{"compound": "orthorhombic FeGe2Lu", "space_group": "Cmcm", "method": "MACE-MPA-0 (machine-learned potential)", "cell volume [Å³]": 287.2, "number of formula units Z": 4}
{"compound": "tetragonal Ga2NaZn2", "space_group": "I4/mmm", "method": "PET-MAD-S 1.6 (machine-learned potential)", "unit cell volume [Å³]": 184.7, "number of atoms in the cell": 10}
{"compound": "rhombohedral Cd2In3O8Sc", "space_group": "R-3m", "method": "DFT (LDA)", "cell volume (hexagonal axes, 42 atoms) [Å³]": 558.9}
{"compound": "Zr2SSe2Te", "space_group": "Cm", "method": "r²SCAN+D3(BJ)", "volume of the unit cell (12 atoms) [Å³]": 320.0, "volume per atom [Å³]": 26.67}
{"compound": "trigonal AgRu", "space_group": "P3m1", "method": "DFT (PBEsol)", "unit cell volume [Å³]": 89.65, "number of atoms in the cell": 6, "volume per atom [Å³]": 14.94}
{"compound": "cubic BaZrO3", "space_group": "Pm-3m", "method": "DFT (r2SCAN)", "cell volume V (Z = 1) [Å³]": 74.41, "volume per atom [Å³]": 14.88}
{"compound": "trigonal Bi2O6Sr", "space_group": "P-31m", "method": "AM05", "cell volume V (Z = 1) [Å³]": 145.7}
{"compound": "trigonal CuGaNi", "space_group": "P3m1", "method": "DFT (LDA)", "volume of the unit cell [Å³]": 35.29, "number of formula units Z": 1, "volume per atom [Å³]": 11.76}
{"compound": "monoclinic AsCoMn3P3", "space_group": "Pm", "method": "DFT (r2SCAN)", "cell volume V (Z = 1) [Å³]": 102.3, "volume per atom [Å³]": 12.79}
{"compound": "SrAuSi", "space_group": "I-4m2", "method": "TM", "cell volume V (Z = 4) [Å³]": 285.1}
{"compound": "rhombohedral BiGeTe3", "space_group": "R-3", "method": "HSE06+D3", "unit cell volume (hexagonal axes, Z = 6) [Å³]": 1019}
{"compound": "monoclinic Hg(HF)F2·H2O", "space_group": "C2/m", "method": "r²SCAN+rVV10", "unit cell volume (Z = 4) [Å³]": 338.9}
{"compound": "orthorhombic Al5N2Sb3", "space_group": "Imm2", "method": "WC", "cell volume V (20 atoms) [Å³]": 394.3, "volume per atom [Å³]": 19.72}
{"compound": "triclinic AlCu2GaSSe3", "space_group": "P1", "method": "DFT (r2SCAN)", "unit cell volume (8 atoms) [Å³]": 166.8}
{"compound": "rhombohedral Al2MgTe4", "space_group": "R-3m", "method": "r²SCAN+D3(BJ)", "volume of the unit cell (hexagonal axes, 21 atoms) [Å³]": 647.0}
{"compound": "monoclinic HgNa2S2", "space_group": "C2/m", "method": "DFT (r2SCAN)", "volume of the unit cell [Å³]": 252.2, "number of formula units Z": 2}